Calculated properties

1. trigonal Cs2Mg2Si2O7 in P-31m, no. 162: HSE06 volume of the unit cell 167.5 Å³, number of formula units Z 1